First-principles data

At the BLYP level, RhCo$_4$ in I4/m, tetragonal shows a conventional cell volume of 123.0 Å³ and a number of atoms in the cell of 10.